First-principles data

According to DFT-r2SCAN, Zr2Mn3Ni (space group R-3m) has an energy above the convex hull of 0.0 meV atom⁻¹, a cohesive energy (E_coh) of 4.53 eV/atom, an electronic density of states at the Fermi level N(E_F) of 0.55 per eV per atom, a bare Sommerfeld coefficient of 7.80 mJ/(mol K²) and a density of 7.03 g/cm³.
According to DFT-r2SCAN, tetragonal AgF5Rb2 (space group P4/mmm, #123) has a C_V at 50 K of 74.4 J/(mol K), a C_V at 100 K of 124.8 J/(mol K), a C_V at 200 K of 166.4 J/(mol K), a C_V at 298 K of 181.6 J/(mol K), a C_V at 600 K of 194.4 J/(mol K) and a C_V at 1000 K of 197.6 J/(mol K).